Computed values

Calculations on Ti4Ni4Si7 (I4/mmm) with r²SCAN yield a magnetic moment of 0.00 μB per atom.
With PBEsol, with HSE06's band energies, we obtain for gamma-CuBr (F-43m) an acoustic phonons' share of the electrons' resistance, to the nearest 5% of 5 %, a momentum relaxation time of electrons of 31 fs, an electron mobility from full matrix elements, along the best axis of 220 cm²/(V s), a size of the Seebeck coefficient with 10¹⁸ electrons per cm³, by that model of 300 μV/K, an electrons' density-of-states mass on HSE06's bands of 0.23 mₑ and an acoustic phonons' share of the holes' resistance, to the nearest 5% of 5 %.
Calculations on rhombohedral ordered ZnAl1.5In0.5O4 (R-3m) with GGA-PBEsol yield a mean electronic relative permittivity of 3.814, a long-wavelength refractive index (mean over directions) of 1.953 and a birefringence (extraordinary less ordinary index) of 0.085.
With HSE06, we obtain for fluorine incorporated on the selenium sublattice in rhombohedral ordered GeTe0.25Se0.75 (R3m) a transition level below conduction band (+1/0) of 0.00 eV.
With r²SCAN, we obtain for cubic SnPtTi6 (Pm-3) a volume of 16.8 Å³ per atom.
Calculations on Ba3Ge5 (Cmcm) with r²SCAN yield a plasma energy (a) of 2.1 eV, a plasma energy (b) of 2.2 eV and a plasma energy (c) of 2.4 eV.
Calculations on triclinic TiHf2Se3S3 (P1) with PET-OMAD-S+D3(BJ) (machine-learned potential) (remark: without LO-TO splitting) yield a highest zone-center phonon of 328 cm⁻¹.
With LDA, we obtain for orthorhombic SnGa2ZnN4 (Pmm2) a volume of 12.1 Å³ per atom.